DFT results

[r2SCAN] HgCd7Zn8Se8S8 [P1, #1]: magnetic moment = 0.00 μB/formula unit
[r2SCAN+rVV10] CuAl2AsSe2 [I-4m2, #119]: magnetic moment = 0.00 μB per formula unit
[r2SCAN+rVV10] Sr2HgO2I2 [C2/m]: net magnetic moment = 0.00 μB/formula unit
[r2SCAN] GaAl3O6 [Pc, #7]: total magnetic moment = 0.00 μB/formula unit
[v2-sregTM] TaCr2Ga [P4/mmm, #123] (remark: another spin order may be lower): net magnetic moment = 3.27 μB per formula unit
[HSE06] hexagonal CrTe (remark: not the ground state): magnetic moment per formula unit = 0.00 μB
[TPSS] WFe3 [P4/mmm, #123]: total magnetic moment = 6.15 μB per formula unit
[PW91] MnRu2NiAl4 [Cmmm, #65] (remark: another spin order may be lower): total magnetic moment = 1.98 μB per formula unit
[r2SCAN] Sr3GeBr2 [C2/m, #12]: total magnetic moment = 0.00 μB per formula unit
[r2SCAN+U] Ba4La2Cu2O9 [P-4n2, #118]: magnetic moment = 0.00 μB per formula unit
[r2SCAN+U] Ba2CuWO6 [C2/m]: net magnetic moment = 0.00 μB per formula unit
[PBE] NaCr3O8 [C2/m, #12]: magnetic moment per formula unit = 0.00 μB